First-principles data

Q: What does DFT (PBE) give for Ti2Ir in I4/mmm?
A: The volume of the unit cell is 92.70 Å³, the number of formula units Z is 2 and the volume per atom is 15.45 Å³.

Task: estimate the DFT-LDA result for CdHgZn2Se2S2 in Pm.
Answer: volume of the unit cell 184.3 Å³ and number of atoms in the cell 8

Task: estimate the r2SCAN+D3(BJ) result for tetragonal KN3 in I4/mcm.
Answer: volume of the unit cell (Z = 4) 253.6 Å³

Task: estimate the SevenNet-l3i5 (machine-learned potential) result for Mo2AlCo5 in Amm2.
Answer: volume of the unit cell (16 atoms) 193.3 Å³ and volume per atom 12.08 Å³

Task: estimate the r2SCAN meta-GGA result for Ca2CoFe2N3 in Immm.
Answer: volume of the unit cell 207.2 Å³ and number of formula units Z 2

Q: What does DFT (PBE) give for PbTiO2S in P4mm?
A: The volume of the unit cell (5 atoms) is 85.78 Å³ and the volume per atom is 17.16 Å³.

Q: What does MACE-MPA-0 (machine-learned potential) give for SrPtPb in P213?
A: The volume of the unit cell is 361.9 Å³ and the number of atoms in the cell is 12.

Task: estimate the optPBE-vdW result for CaTiAu2Ge in I-4m2.
Answer: volume of the unit cell 207.9 Å³ and number of atoms in the cell 10